With PBEsol, we obtain for FeNiLi2 in P4mm a unit cell volume of 51.12 Å³ and a number of formula units Z of 1.